Simulation summary

formula & space group & functional & result \\
\hline
perovskite CaTiO$_{3}$ & #62 & r2SCAN+rVV10 & unit cell volume (20 atoms) 221.0 Å³; volume per atom 11.05 Å³ \\
Ta$_{2}$Ru & #139 & PET-OMAD-S (machine-learned potential) & unit cell volume 97.44 Å³; number of formula units Z 2; volume per atom 16.24 Å³ \\
PtCu$_{2}$ & #164 & PET-OMat-S (machine-learned potential) & unit cell volume 39.95 Å³; number of atoms in the cell 3 \\
RbIn9As8Te2 & P-4m2 & r2SCAN+rVV10 & unit cell volume 1196 Å³; number of formula units Z 2 \\
rock-salt ZnS & - & LDA & unit cell volume (Z = 4) 122.5 Å³ \\
Ti$_{4}$NiPd & #65 & PET-OMat-S (machine-learned potential) & unit cell volume (Z = 2) 185.1 Å³ \\
ScIn$_{2}$Al & #119 & LDA & unit cell volume 160.6 Å³; number of formula units Z 2 \\
Cu$_{6}$S$_{5}$Se & #160 & GGA-PBEsol & unit cell volume (hexagonal axes, 36 atoms) 620.3 Å³ \\
LuIn$_{2}$GaN$_{4}$ & #156 & PET-MAD-S 1.6 (machine-learned potential) & unit cell volume 118.1 Å³; number of atoms in the cell 8 \\
GeMoO$_{4}$ & #12 & GGA-PBEsol & unit cell volume (Z = 4) 243.4 Å³; volume per atom 10.14 Å³ \\
CrCo5P & P4/mmm & r²SCAN & unit cell volume (Z = 1) 77.00 Å³; volume per atom 11.00 Å³ \\
HfTiSi & P4/nmm & r2SCAN+SOC & unit cell volume 102.5 Å³; number of formula units Z 2; volume per atom 17.08 Å³ \\